Zr₃MnO [No. 221] was studied in HISS (remark: another spin order may be lower), where its magnetic moment per formula unit equals 3.16 μB.
Within r²SCAN, MnFe₆Ge [No. 65] is found to have a magnetic moment per formula unit of 10.15 μB.
CsRuAs [No. 129] was studied in GGA-PBEsol, where its magnetic moment per formula unit equals 0.00 μB.
Within vdW-DF3-opt2, Zr₃Te₂ [No. 139] is found to have a magnetic moment per formula unit of 0.00 μB.
Within r2SCAN+rVV10, SrPd₃O₆ [No. 65] is found to have a magnetic moment per formula unit of 0.00 μB.
Within r2SCAN+rVV10, WOTe₇Br₅ [No. 54] is found to have a magnetic moment per formula unit of 0.00 μB.
Within HSEsol, HgBeTe2 [I-42d] is found to have a magnetic moment per formula unit of 0.00 μB.
PuBC [No. 63] was studied in GGA-PBE, where its magnetic moment per formula unit equals 0.00 μB.
K₂Cr₃Hf₄Si₃O₂₄ [No. 5] was studied in r²SCAN, where its magnetic moment per formula unit equals 0.00 μB.
Pd₃AuGa₄ [No. 146] was studied in r²SCAN, where its magnetic moment per formula unit equals 0.00 μB.
Within r2SCAN+rVV10, Mn(SCN)₂·4H₂O [No. 14] is found to have a magnetic moment per formula unit of 0.00 μB.
Within r²SCAN, DyCu₂Ga₂ [No. 139] (remark: other calculations of this phase find no net moment) is found to have a magnetic moment per formula unit of 5.04 μB.
FePd5Al2 [Pbam] was studied in r²SCAN, where its magnetic moment per formula unit equals 3.7 μB.
Within r2SCAN+rVV10, SiSeF₈ [No. 2] is found to have a magnetic moment per formula unit of 0.00 μB.
CsGd(SeO₄)₂ [No. 147] was studied in r²SCAN, where its magnetic moment per formula unit equals 7.00 μB.
Tl2WO6 [P2/c] was studied in r2SCAN+U, where its magnetic moment per formula unit equals 0.00 μB.